compound  space group  case  theory  result
AgScS$_2$  I$\bar{4}$2d  -  HSE12s  median energy of the optical transitions 6.141 eV
beta-GaSe  -  -0.5% strain applied along the [0001] axis  r²SCAN+D3(BJ)  median energy of the optical transitions 5.112 eV; energy relative to the unstrained cell 0.142 meV/atom; uniaxial stress, positive in tension -0.232 GPa
MgPb$_3$S$_3$Se  R3m  biaxially strained by +4.5% in the (0001) plane  r²SCAN  median energy of the optical transitions 3.563 eV; energy relative to the unstrained cell 26.31 meV/atom; mean in-plane stress, positive in tension 3.621 GPa
K2NiF4-type Ca$_2$GeO$_4$  -  -  GGA-PBEsol  median energy of the optical transitions 8.895 eV
ZnCdC$_2$N$_4$  R$\bar{3}$m  1/1 SL  HSE  median energy of the optical transitions 8.395 eV
Zn$_3$Se$_2$Te  I$\bar{4}$m2  +3% strain applied along the [100] axis  HSE06+BSE  median energy of the optical transitions 4.733 eV
K$_4$NaLiB$_2$P$_4$  Cm  -  GGA-PBEsol  median energy of the optical transitions 3.960 eV
gurimite (Ba$_3$V$_2$O$_8$)  -  +1% strain applied along the [1$\bar{1}$00] axis  LAK  median energy of the optical transitions 7.948 eV; energy relative to the unstrained cell 0.257 meV/atom; uniaxial stress, positive in tension 0.743 GPa
In$_3$Al$_2$As$_5$  R3m  -  r²SCAN-L  median energy of the optical transitions 3.986 eV
LaGaSe$_2$  Pmn2$_1$  -  Hartree-Fock  median energy of the optical transitions 9.918 eV
PbTiAs2O8  P-3  on the lattice of BaTiAs2O8  HSE06+BSE  median energy of the optical transitions 6.288 eV
antifluorite Mg$_2$C  -  -  DFT-LDA  median energy of the optical transitions 4.410 eV